## TlDySe2 (thallium dysprosium selenide) (space group R-3m, no. 166), thallium on the selenium site
r2SCAN+rVV10 with HSE06 band edges results
remark: further charges may be stable
zero phonon line (hole capture at charge -1): 0.95 eV
relaxation energy (hole capture at charge -1): 0.30 eV
mean phonon energy (hole capture at charge -1): 11 meV
lower bound on the Huang Rhys factor (hole capture at charge -1): 26.0
classical barrier to nonradiative capture (hole capture at charge -1): 0.36 eV
emission peak if radiative (hole capture at charge -1): 0.65 eV

## intermetallic Ta5W (space group P4/mmm, no. 123)
r²SCAN results
interband ε2 (3 eV): 16
interband ε2 (5 eV): 15

## Y3NTe3 (space group P2_1/c, no. 14), holes
HSE06 + SOC results
Seebeck coefficient at 600 K (doping 1e+18 per cm³): 477 μV/K
Seebeck coefficient at 600 K (doping 1e+19 per cm³): 284 μV/K
Seebeck coefficient at 600 K (doping 1e+20 per cm³): 122 μV/K
Seebeck coefficient at 600 K (doping 1e+21 per cm³): 45 μV/K

## CdAlAsSe (space group R3m, no. 160)
r2SCAN+rVV10 results
formation energy: -0.7 eV per atom

## MnPd3Sb (manganese palladium antimonide) (space group P4/mmm, no. 123)
r²SCAN results
states at the Fermi level per eV per atom of its element (Mn 3d): 0.43
states at the Fermi level per eV per atom of its element (Pd 4d): 0.48
states at the Fermi level per eV per atom of its element (Sb 5s): 0.049
states at the Fermi level per eV per atom of its element (Sb 5p): 0.83

## intermetallic RuIrZnSn (space group F-43m, no. 216)
r²SCAN results
plasma frequency: 6.14 eV
rms Fermi velocity: 9.20 ×10⁵ m/s
resistivity times mean free path: 12.1 ×10⁻¹⁶ Ω m²

## amorphous germanium-antimony-tellurium-sulfur (15 at.% Ge, 17 at.% Sb, 47 at.% Te and 21 at.% S)
r2SCAN+rVV10 results
remark: a learned potential made the glass
density: 4.97 g/cm³

## AgCoF3 (space group R-3c)
r2SCAN+U and HSE06 results
highest polar longitudinal frequency: 501 cm-1

## LaRu2Ga2C (lanthanum ruthenium gallium carbide) (space group P4/mmm, no. 123)
r²SCAN results
permittivity at 633 nm (ε2): 15

## ScSbSe3 (space group P2_1/m, no. 11), antimony self-interstitial, in the growth that favours it most
r2SCAN+rVV10 with HSE06 band edges results
remark: further charges may be stable
formation energy with Fermi level in mid gap: 2.09 eV

## CeCoIn5 (space group P4/mmm), (112) surface, ending in 2 In over CeCoIn
r²SCAN results
surface energy: 0.9 J/m²

## intermetallic La5GaSn2 (space group I4/mcm, no. 140)
r²SCAN results
magnetisation: 0.12 T
spin polarisation at Fermi level: 44 %

## Zr2W3Si4 (space group Pnma)
r²SCAN results
states at the Fermi level: 0.47 per eV per atom

## Hf2TiS6 (hafnium titanium sulfide) (space group C2/m, no. 12), hydrogen interstitial defect, in the growth that favours it most
r2SCAN+rVV10 with HSE06 band edges results
remark: further charges may be stable
formation energy with Fermi level in mid gap: 0.54 eV

## Y2MgCu3Ge4 (yttrium magnesium copper germanide) (space group P-4m2, no. 115)
r²SCAN results
absorption of a small sphere in water (400 to 700 nm): 14 μm²/μm³
absorption of a small sphere in water (700 to 1350 nm): 5.5 μm²/μm³

## Rb3ScTh2Te6 (rubidium scandium thorium telluride) (space group C2/m, no. 12)
r2SCAN+rVV10 results
field gradient Vzz (Sc): -0.87 ×10²¹ V/m²
field gradient's asymmetry (Sc): 0.02
quadrupole coupling size (Sc): 4.62 MHz
highest NQR line (Sc): 0.990 MHz
field gradient Vzz (Th): 1.43 ×10²¹ V/m²
field gradient's asymmetry (Th): 0.02

## GeSiS4 (space group I-4, no. 82), electrons
r2SCAN + SOC results
highest power factor over relaxation time (300 K): 4.5 ×10¹⁰ W/(m K² s)
highest power factor over relaxation time (600 K): 12 ×10¹⁰ W/(m K² s)
highest power factor over relaxation time (900 K): 21 ×10¹⁰ W/(m K² s)

## hexagonal close-packed rhenium
r²SCAN results
cohesive energy: 7.39 eV per atom
experiment: cohesive energy 8.1 eV per atom (0 K)

## C11H17NO4 (space group Cc, no. 9)
r2SCAN+rVV10 results
electron density of states mass: 10 m_e
effective density of conduction states at 300 K: 8.1e+20 per cm³
distance to the next conduction band: 0.00 eV
hole mass: 7.4 m_e
hole density of states mass: 7.4 m_e
effective density of valence states at 300 K: 5e+20 per cm³

## CrPdP (space group P-62m)
r²SCAN results
states at the Fermi level: 0.19 per eV per atom

## intermetallic MgHfCoGa (space group F-43m, no. 216)
HSE06 results
remark: doubtful: a missing or small moment may come from starting with too little spin, or none
volume: 16 Å³ per atom

## Ba2CuMn(P2O7)2 (space group P1, no. 1)
r2SCAN+U results
energy above hull: 5 meV/atom
density: 4.25 g/cm³

## Ra2PtThO6 (radium platinum thorium oxide) (space group Fm-3m, no. 225)
r²SCAN results
electrons per atom (filled shells, Pt 5d): 7.6
band centre from the valence band top (filled shells, Pt 5d): -3.37 eV
electrons per atom (filled shells, Th 6d): 1.7
band centre from the valence band top (filled shells, Th 6d): -3.55 eV
electrons per atom (filled shells, Th 5f): 0.8
band centre from the valence band top (filled shells, Th 5f): -2.39 eV

## ZrSnSe4 (zirconium tin selenide) (space group P2_1/m, no. 11)
rVV10 results
lowest optical phonon at the zone centre (negative if imaginary): 38.28 cm⁻¹